DFT-r2SCAN predicts that Ta3Al (Cmcm) has an absorption cross section per particle volume (C_abs/V) for a small sphere immersed in water, 400 to 700 nm of 12 μm²/μm³ and an absorption cross section per particle volume (C_abs/V) for a small sphere immersed in water, 700 to 1350 nm of 3.7 μm²/μm³. DFT (LDA) predicts that Sb4Se4Br3Cl (Cm) has a lowest optical phonon frequency at Γ (imaginary shown as negative) of 25.75 cm^-1. DFT-PBEsol gives a neutral P vacancy in Bi3PS3 (P21/m) (28-atom cell, from the pure elements) a formation energy of 1.1 eV. r2SCAN+rVV10 gives a neutral vacancy on the Mg sublattice (V_Mg) (site 2 of 3) in Mg3CdZn2S6 (R3m) (cell size N_atoms = 48) a M_tot per cell of 1.932 μ_B and a max. atomic spin moment ms of 0.411 μ_B. r2SCAN+U+rVV10 gives K3Cu2PdBr9 (P-3m1) a copper electric field gradient (Vzz) of 0.58 ×10²¹ V/m², an EFG asymmetry parameter η at the Cu site of 0.00, an absolute value of eQV_zz/h at the copper nucleus of 3.09 MHz and a highest nuclear quadrupole resonance frequency of copper of 1.54 MHz. DFT-r2SCAN gives Y3O2 (Immm) a crystallographic density Dx of 5.63 g/cm^3, an E_hull (compound itself excluded from the hull) of 186 meV atom⁻¹, a cohesive energy of 6.00 eV atom⁻¹ and a DOS(EF) of 0.55 per eV per atom. DFT-r2SCAN predicts that Fe5Cu (Cmmm) has a Fe 3d partial density of states at the Fermi level per eV per Fe atom of 0.76 and a Cu 3d partial density of states at the Fermi level per eV per Cu atom of 0.33. r2SCAN+rVV10 predicts that a Ti3B4(001) [Immm]/Mo3Ga(100) [Pm-3n] stack has a work of separation per unit area of 4.03 J/m2, a shortest interatomic distance across the interface of 2.35 Å and a contact potential difference Φ(Ti3B4) − Φ(Mo3Ga) of 0.00 eV.